Simulation summary

Formula, Method, Separation work [J m-2], d_min (film–substrate) [angstrom], Interface dipole Δ [eV]
F-43m ZnSe(110) on Cmc21 Sr2Nb2O7(010), r2SCAN+rVV10, 0.78, 2.08, 1.42